Calculated properties

r²SCAN+rVV10 run on Os(0001)/MoN(10−10) stack finished: work of separation = 3.62 J/m², interfacial work of adhesion (bounded above by 2γ of the metal) = 3.62 J/m², wetting angle = 90 deg, metal–substrate distance = 1.88 Å
r²SCAN+rVV10 run on PdSb2(100) [Pa-3]/ScNiBi(100) [F-43m] junction (remark: this method failed a lab check: work of separation) finished: work of separation = 1.64 J/m²
r²SCAN+rVV10 run on Al(111) [Fm-3m]/Xe(111) [Fm-3m] junction (remark: this method failed a lab check: work of separation) finished: work of separation = 0.175 J/m²
r²SCAN+rVV10 run on P-6m2 WC(11-20) on P2/c Lu2WO6(100) (remark: this method failed a lab check: work of separation) finished: work of separation = 2.29 J/m²
r²SCAN+rVV10 run on CuZn(110) on PbF2(111) (fluorite structure) (remark: this method failed a lab check: a work of adhesion's change between two substrates) finished: work of separation = 0.58 J/m², interfacial work of adhesion (bounded above by 2γ of the metal) = 0.58 J/m², wetting angle = 130 deg
r²SCAN+rVV10 run on GaN(10-10) [P63mc]/Ge2ON2(010) [Cmc21] junction, lattice match 2 finished: work of separation = 3.52 J/m², shortest nearest-neighbour distance across the interface = 1.87 Å, dipole potential step across the interface = -0.559 eV
r²SCAN+rVV10 run on Cmcm V2B3(111) on P21/c ZrO2(110) (remark: this method failed a lab check: work of separation) finished: work of separation = 1.70 J/m²
r²SCAN+rVV10 run on ZrO2(110) [Fm-3m]/Mg3BN3(10-10) [P63/mmc] junction finished: work of separation = 1.88 J/m², shortest nearest-neighbour distance across the interface = 1.98 Å, dipole potential step across the interface = 0.74 eV
r²SCAN+rVV10 run on ZrIr3(110) [Pm-3m]/LiTl(110) [Pm-3m] junction finished: work of separation = 3.07 J/m², shortest nearest-neighbour distance across the interface = 2.49 Å, contact potential difference Φ(film) − Φ(substrate) = 1.21 eV
r²SCAN+rVV10 run on ZrTe2(0001) [P-3m1]/YPO4(100) [I41/amd] junction (remark: this method failed a lab check: work of separation) finished: work of separation = 0.31 J/m²
r²SCAN+rVV10 run on BL BiTeI finished: work of separation = 0.226 J/m², shear stiffness per unit area = 10.7 GPa/nm, spacing between the closest atomic planes of the two layers = 3.27 Å
r²SCAN+rVV10 run on ZrMo2(110) [Fd-3m]/In4Te3(010) [Pnnm] junction (remark: this method failed a lab check: work of separation) finished: work of separation = 2.44 J/m²
r²SCAN+rVV10 run on CoAl(110)/NbB(010) stack finished: work of separation = 4.25 J/m², interfacial work of adhesion (bounded above by 2γ of the metal) = 4.25 J/m², wetting angle = 54 deg, metal–substrate distance = 2.22 Å
r²SCAN+rVV10 run on InGa3N4(010) [Cm] [wurtzite (11-20)]/La4Ti3O12(10-14) [R-3] junction finished: work of separation = 1.69 J/m², shortest nearest-neighbour distance across the interface = 1.91 Å, dipole potential step across the interface = 1.49 eV
r²SCAN+rVV10 run on P-3m1 HfTe2(0001) on C2/m Al2O3(100) (remark: this method failed a lab check: work of separation) finished: work of separation = 0.29 J/m²
r²SCAN+rVV10 run on AuSn4(001) [Ccce]/AlInAs2(100) [P-4m2] [zincblende (110)] junction (remark: this method failed a lab check: work of separation) finished: work of separation = 0.74 J/m²
r²SCAN+rVV10 run on CuAl2(110) [I4/mcm]/Ag2SiS3(10-1) [P21/c] junction (remark: this method failed a lab check: work of separation) finished: work of separation = 1.14 J/m²
r²SCAN+rVV10 run on Al(001)/MgB2(10−11) stack finished: work of separation = 2.40 J/m², interfacial work of adhesion (bounded above by 2γ of the metal) = 2.39 J/m², wetting angle = 0 deg, metal–substrate distance = 1.64 Å
r²SCAN+rVV10 run on Th3N4(01-15) [R-3m]/CdBr2(0001) [P63mc] junction finished: work of separation = 0.36 J/m², shortest nearest-neighbour distance across the interface = 3.24 Å, dipole potential step across the interface = -0.25 eV
r²SCAN+rVV10 run on CoSi2(110) [Fm-3m]/GeTe(11-20) [R3m] junction (remark: this method failed a lab check: work of separation) finished: work of separation = 1.40 J/m²
r²SCAN+rVV10 run on SrMg2As2(0001) [P-3m1]/ScAl3N4(010) [Cm] [wurtzite (11-20)] junction finished: work of separation = 1.58 J/m², shortest nearest-neighbour distance across the interface = 1.99 Å, dipole potential step across the interface = -0.241 eV
r²SCAN+rVV10 run on NiTe2(0001) [P-3m1]/Pd3Sn(111) [Pm-3m] junction finished: work of separation = 1.45 J/m², shortest nearest-neighbour distance across the interface = 2.66 Å, contact potential difference Φ(film) − Φ(substrate) = -0.0647 eV
r²SCAN+rVV10 run on Si3Ge(112) [P-4m2] [diamond structure (110)]/Gd2O3(110) [Ia-3] junction finished: work of separation = 1.97 J/m², shortest nearest-neighbour distance across the interface = 1.71 Å, dipole potential step across the interface = 3.43 eV
r²SCAN+rVV10 run on Ti(10-10) [P63/mmc]/HfSiO4(110) [I41/amd] junction (remark: this method failed a lab check: work of separation) finished: work of separation = 2.49 J/m²